compound; symmetry; system; method; result
Sr3AgSn2 intermetallic; Pnma, no. 62; -; r2SCAN; D(E_F) 0.76 per eV per atom
CeLi2In; P4/mmm; +1.5% shear strain between [001] and [100]; r2SCAN; "nearest-neighbor distance averaged over all atoms 2.905 angstrom; distance from indium to the closest atom in its first coordination shell 2.864 angstrom; longest In–neighbour distance in the first coordination sphere 3.029 angstrom"
Bi4GeSe4; P-3m1, no. 164; -; Meep, on r2SCAN+D4; "polarization extinction ratio (PER) of the wire grid at 193 nm 2.0 dB; TM transmittance of the wire-grid polarizer at 193 nm 16 %"
CuAu3Al2; C2/m; -; r2SCAN; "PDOS(E_F) of copper 3d orbitals per eV per atom of Cu 0.14; PDOS(E_F) of gold 5d orbitals per eV per atom of Au 0.061; PDOS(E_F) of aluminum 3p orbitals per eV per atom of Al 0.29"
Ni2PtTe6; C2/m; -; r2SCAN+rVV10; "plasma frequency 4.08 eV; square root of the mean-square Fermi velocity 5.60 ×10⁵ m/s; λ × ρ_0 18.1 ×10⁻¹⁶ Ω m²; plasma frequency along the direction where it is lowest 3.96 eV; largest principal plasma frequency 4.14 eV; resistivity × MFP along the best axis 16.8 ×10⁻¹⁶ Ω m²"
Pd10MgZn intermetallic; C2/m, no. 12; -; PBEsol; minimum optical phonon frequency ω_min at the Γ point (imaginary modes negative) 99.14 cm^-1
Ta2NiIr intermetallic; I4/mmm, no. 139; -; r2SCAN; D(E_F) 0.63 per eV per atom
Ti2MnBe intermetallic; Fm-3m, no. 225; -; r2SCAN; bulk modulus B_0 163 GPa